| Formula | Symmetry | Theory | Result | experimental value |
|---|---|---|---|---|
| BaMg2AuGe | I4mm | DFT-r2SCAN | E above hull 14 meV atom⁻¹; cohesive energy 3.17 eV/atom; DOS(E$_F$) 0.39 per eV per atom; bare electronic specific heat coefficient γ 4.55 mJ/(mol K²); mass per unit volume 6.08 g/cm³; formation energy E$_f$ calculated with spin–orbit coupling (SOC) -0.624 eV/atom | - |
| orthorhombic ZrCoP | Pnma | DFT-r2SCAN | E above hull 0.0 meV atom⁻¹; cohesive energy 5.74 eV/atom; DOS(E$_F$) 0.14 per eV per atom; bare electronic specific heat coefficient γ 0.99 mJ/(mol K²); mass per unit volume 7.27 g/cm³ | - |
| monoclinic MnIrGe$_2$ | C2/m | DFT-r2SCAN | E above hull 127 meV atom⁻¹; cohesive energy 4.72 eV/atom; DOS(E$_F$) 0.39 per eV per atom; bare electronic specific heat coefficient γ 3.68 mJ/(mol K²); mass per unit volume 10.45 g/cm³; formation energy E$_f$ calculated with spin–orbit coupling (SOC) -0.180 eV/atom | - |
| rhombohedral Hg$_2$TeS | R3m | r2SCAN+rVV10 | E above hull 65 meV atom⁻¹; cohesive energy 1.90 eV/atom; DOS(E$_F$) 0.04 per eV per atom; bare electronic specific heat coefficient γ 0.40 mJ/(mol K²); mass per unit volume 7.75 g/cm³; formation energy E$_f$ calculated with spin–orbit coupling (SOC) -0.151 eV/atom | - |
| hexagonal Ni$_2$Sn$_3$ | P6$_3$/mmc | DFT-r2SCAN | E above hull 8 meV atom⁻¹; cohesive energy 3.98 eV/atom; DOS(E$_F$) 0.31 per eV per atom; bare electronic specific heat coefficient γ 3.70 mJ/(mol K²); mass per unit volume 8.42 g/cm³; formation energy E$_f$ calculated with spin–orbit coupling (SOC) -0.157 eV/atom | - |
| tetragonal MgZr$_3$Co$_2$ | P4/mmm | DFT-r2SCAN | E above hull 48 meV atom⁻¹; cohesive energy 4.88 eV/atom; DOS(E$_F$) 0.55 per eV per atom; bare electronic specific heat coefficient γ 7.86 mJ/(mol K²); mass per unit volume 6.22 g/cm³ | - |
| Cs3AgHg2F9 | P-3m1 | DFT-r2SCAN | E above hull 16 meV atom⁻¹; cohesive energy 3.06 eV/atom; DOS(E$_F$) 0.14 per eV per atom; bare electronic specific heat coefficient γ 5.0 mJ/(mol K²); mass per unit volume 6.41 g/cm³; formation energy E$_f$ calculated with spin–orbit coupling (SOC) -2.143 eV/atom | - |
| B2 DyAl | - | DFT-r2SCAN | E above hull 37 meV atom⁻¹; DOS(E$_F$) 0.31 per eV per atom; bare electronic specific heat coefficient γ 1.46 mJ/(mol K²); mass per unit volume 6.84 g/cm³ | DyAl (cubic): density 6.298 g/cm³ (X-ray density) |
| orthorhombic Mg$_3$Ag$_3$Au$_2$ | Pmmm | DFT-r2SCAN | E above hull 43 meV atom⁻¹; cohesive energy 2.90 eV/atom; DOS(E$_F$) 0.27 per eV per atom; bare electronic specific heat coefficient γ 5.04 mJ/(mol K²); mass per unit volume 9.35 g/cm³; formation energy E$_f$ calculated with spin–orbit coupling (SOC) -0.331 eV/atom | - |
| monoclinic La$_6$RhAu$_3$ | P2$_1$/c | DFT-r2SCAN | E above hull 76 meV atom⁻¹; cohesive energy 4.60 eV/atom; DOS(E$_F$) 0.96 per eV per atom; bare electronic specific heat coefficient γ 22.5 mJ/(mol K²); mass per unit volume 8.03 g/cm³; formation energy E$_f$ calculated with spin–orbit coupling (SOC) -0.688 eV/atom | - |
| orthorhombic NbW$_5$ | Cmmm | DFT-r2SCAN | E above hull 9 meV atom⁻¹; cohesive energy 7.75 eV/atom; DOS(E$_F$) 0.35 per eV per atom; bare electronic specific heat coefficient γ 4.92 mJ/(mol K²); mass per unit volume 17.31 g/cm³; formation energy E$_f$ calculated with spin–orbit coupling (SOC) -0.035 eV/atom | - |
| orthorhombic VAlB$_4$ | Immm | DFT-r2SCAN | E above hull 22 meV atom⁻¹; cohesive energy 5.90 eV/atom; DOS(E$_F$) 0.21 per eV per atom; bare electronic specific heat coefficient γ 3.00 mJ/(mol K²); mass per unit volume 4.12 g/cm³ | - |
| Sr2MgPd4P3 | P-4m2 | DFT-r2SCAN | E above hull 109 meV atom⁻¹; cohesive energy 4.04 eV/atom; DOS(E$_F$) 0.48 per eV per atom; bare electronic specific heat coefficient γ 11.2 mJ/(mol K²); mass per unit volume 6.43 g/cm³ | - |
| orthorhombic ScCuZn$_2$ | Cmcm | DFT-r2SCAN | E above hull 17 meV atom⁻¹; cohesive energy 3.03 eV/atom; DOS(E$_F$) 0.50 per eV per atom; bare electronic specific heat coefficient γ 4.76 mJ/(mol K²); mass per unit volume 6.39 g/cm³ | - |
| orthorhombic BaEuGa$_4$O$_8$ | Imm2 | DFT-r2SCAN | E above hull 12 meV atom⁻¹; cohesive energy 5.19 eV/atom; DOS(E$_F$) 0.28 per eV per atom; bare electronic specific heat coefficient γ 9.2 mJ/(mol K²); mass per unit volume 5.67 g/cm³ | - |
| Y2Mo2Si2C | C2/m | DFT-r2SCAN | E above hull 0.0 meV atom⁻¹; cohesive energy 5.87 eV/atom; DOS(E$_F$) 0.24 per eV per atom; bare electronic specific heat coefficient γ 3.92 mJ/(mol K²); mass per unit volume 5.91 g/cm³ | - |
| orthorhombic trinickel diarsenide (Ni3As2) | Ibam | DFT-r2SCAN | E above hull 30 meV atom⁻¹; cohesive energy 4.20 eV/atom; DOS(E$_F$) 0.45 per eV per atom; bare electronic specific heat coefficient γ 5.35 mJ/(mol K²); mass per unit volume 8.20 g/cm³ | Ni3As2 (tetragonal): density 7.86 g/cm³ (273 K) |
| tetragonal Sc$_4$Rh$_5$Al | P4/mmm | DFT-r2SCAN | E above hull 33 meV atom⁻¹; cohesive energy 5.77 eV/atom; DOS(E$_F$) 0.23 per eV per atom; bare electronic specific heat coefficient γ 5.5 mJ/(mol K²); mass per unit volume 7.55 g/cm³ | - |
| trigonal K$_3$ThPa$_2$O$_9$ | P$\bar{3}$m1 | DFT-r2SCAN | E above hull 86 meV atom⁻¹; cohesive energy 6.29 eV/atom; DOS(E$_F$) 0.47 per eV per atom; bare electronic specific heat coefficient γ 16.7 mJ/(mol K²); mass per unit volume 6.20 g/cm³; formation energy E$_f$ calculated with spin–orbit coupling (SOC) -3.207 eV/atom | - |
| tetragonal Mg$_{12}$AgIn$_3$ | P4/mmm | DFT-r2SCAN | E above hull 16 meV atom⁻¹; cohesive energy 2.01 eV/atom; DOS(E$_F$) 0.36 per eV per atom; bare electronic specific heat coefficient γ 13.4 mJ/(mol K²); mass per unit volume 3.57 g/cm³ | - |
| Ca2CuZn4Ga3 | P-4m2 | DFT-r2SCAN | E above hull 57 meV atom⁻¹; cohesive energy 2.58 eV/atom; DOS(E$_F$) 0.42 per eV per atom; bare electronic specific heat coefficient γ 9.9 mJ/(mol K²); mass per unit volume 5.55 g/cm³ | - |
| monoclinic IrZn$_8$Ga$_2$ | C2/m | DFT-r2SCAN | E above hull 69 meV atom⁻¹; cohesive energy 2.32 eV/atom; DOS(E$_F$) 0.26 per eV per atom; bare electronic specific heat coefficient γ 6.7 mJ/(mol K²); mass per unit volume 8.45 g/cm³; formation energy E$_f$ calculated with spin–orbit coupling (SOC) -0.085 eV/atom | - |
| monoclinic Ta$_2$MnPd$_8$ | C2/m | DFT-r2SCAN | E above hull 93 meV atom⁻¹; cohesive energy 5.12 eV/atom; DOS(E$_F$) 0.53 per eV per atom; bare electronic specific heat coefficient γ 13.9 mJ/(mol K²); mass per unit volume 12.41 g/cm³; formation energy E$_f$ calculated with spin–orbit coupling (SOC) -0.395 eV/atom | - |
| monoclinic Sr$_6$RhN | C2/m | r2SCAN+rVV10 | E above hull 71 meV atom⁻¹; cohesive energy 3.08 eV/atom; DOS(E$_F$) 0.52 per eV per atom; bare electronic specific heat coefficient γ 9.76 mJ/(mol K²); mass per unit volume 3.58 g/cm³ | - |